Computed values

Compound & Symmetry & Case & Functional & Remark & Result \\
\hline
Fe3 Pd6 Pt1 & P21/m & - & r2SCAN & - & E_form -0.13 eV per atom \\
Ba2 Bi1 O6 Sn1 & Fm-3m & - & PBEsol & - & incompressibility 133 GPa \\
B1 Cl6 Ti4 & P-421m & - & r2SCAN+U & - & in-plane (ab) hole effective mass 38 m_0; effective mass of holes in the c direction 1.4 m_0 \\
C10H20N4O6 & P21/c & - & r2SCAN+rVV10 & - & mean Bader effective charge QB of C 0.86 e; mean Bader effective charge QB of H 0.21 e; mean Bader effective charge QB of O -1.26 e; mean Bader effective charge QB of N -1.30 e \\
R-3m PtCoO2(0001) on Fd-3m MgIn2S4(100) & - & - & r2SCAN+rVV10 & this method failed a lab check: work of separation & work of separation W_sep 3.04 J m-2 \\
Ba2 Bi1 Ca2 O1 P1 & I4mm & - & r2SCAN+rVV10 and r2SCAN & - & elastic constant C11 93.1 GPa; elastic constant C12 34.2 GPa; elastic constant C13 23.1 GPa; elastic constant C33 76.8 GPa; elastic constant C44 22.5 GPa; elastic constant C66 53.9 GPa \\
B1 Pt3 Zn1 & R-3m & (10-17) surface plane & r2SCAN & - & work function φ 5.11 eV \\
Sc2CuSb & Amm2 & - & r2SCAN & - & saturation magnetic polarisation Js 0.097 T; Fermi-level spin polarization 8 % \\
cubic TiN(100) on cubic CaF2(110), coincidence cell 2 & - & - & r2SCAN+rVV10 & - & minimum atom–atom distance between film and substrate 2.16 Å; interface dipole (ID) 1.30 eV \\
NaPTeO5 & P-1 & - & r2SCAN & - & ε_inf 3.26; vibrational part of the static dielectric constant 8.41; n 1.80; birefringence Δn 0.264; below-gap reflectance 0.082; high-frequency polarizability α∞ 10.9 Å³ per formula unit \\
Au2 Ni1 O6 Zn1 & C2/c & - & r2SCAN+U & - & absolute value of the nuclear quadrupole coupling constant of nickel 6.57 MHz; highest nuclear quadrupole resonance frequency of nickel 3.39 MHz \\
As1 B1 O6 Si1 & P212121 & - & r2SCAN+rVV10, averaged at 300 K & - & ⟨mh*⟩ 10.54 m_0 \\